Simulation summary

compound, symmetry, functional, result
HfSiP, "P4/nmm, No. 129", r²SCAN, electronic density of states at the Fermi level N(E_F) 0.29 per eV per atom
SiAsS (0 0 1) surface, "P-1, No. 2", r2SCAN+rVV10, surface IP 5.51 eV